[r2SCAN+rVV10] Fm-3m ThN(100) on C2/m Al2O3(100) (remark: this method failed a lab check: work of separation): W_sep = 0.86 J/m²